tetragonal Ti2TaMo5 in I4/mmm by r2SCAN -> volume of the conventional unit cell 254.7 Å³, number of formula units Z 2, volume per atom 15.92 Å³
Eu3MoO6 in R-3 by r2SCAN -> cell volume V (hexagonal axes, Z = 6) 904.8 Å³, volume per atom 15.08 Å³
tetragonal BaAu3Ge in I4mm by PBEsol -> cell volume V (10 atoms) 229.5 Å³, volume per atom 22.95 Å³
rhombohedral Ni2CuSi2 in R-3m by r2SCAN -> volume of the conventional unit cell (hexagonal axes) 167.8 Å³, number of formula units Z 3
CsAgSe in P4/nmm by r²SCAN+SOC -> volume of the unit cell 185.2 Å³, number of formula units Z 2, volume per atom 30.87 Å³
scacchite (manganese dichloride) in R-3m by r²SCAN+U+rVV10 -> unit-cell volume (hexagonal axes) 205.7 Å³, number of atoms in the cell 9
K2ScNp3O12 in C2/m by r²SCAN+U -> cell volume V 644.8 Å³, number of formula units Z 2
monoclinic ZrZnGa in C2/m by SevenNet-0 (machine-learned potential) -> volume of the unit cell 210.2 Å³, number of formula units Z 4